DFT results

| Formula | Space group | Theory | Result |
|---|---|---|---|
| Nb₃WO₈ | Pm3̄m | r²SCAN | lowest optical phonon at the zone centre (negative if imaginary) -141.4 cm⁻¹ |
| ZnGa2SiN4 | I-42m | PBEsol | lowest optical phonon at the zone centre (negative if imaginary) 181.1 cm⁻¹; mean electronic relative permittivity 5.558; long-wavelength refractive index (mean over directions) 2.357; birefringence (extraordinary less ordinary index) -0.012 |